Crystal, Space group, System, Method, Energy of the lowest optically active exciton (with E_g from HSE06) [eV]
TiO(SeO4), P21/c, gap: HSE06, "the Bethe-Salpeter equation (on r²SCAN's bands, from HSE06's gap)", 4.19
lithium cyanamide, "R3̄m, rhombohedral", gap: HSE06, "the Bethe-Salpeter equation (on r²SCAN's bands, from HSE06's gap)", 5.21